Computed values

- Y3RhSi3 (space group #12): r2SCAN magnetic moment 0.00 μB per formula unit
- LaMnNi4 (space group #66): r2SCAN (remark: the magnetic order is undecided) net moment 5.02 μB per formula unit
- WCo4Pd4 (space group #8): r2SCAN (remark: another spin order may be lower) net moment 6.26 μB/formula unit
- VInO3 (space group #148): AM05 (remark: another spin order may be lower) magnetic moment per formula unit 2.0 μB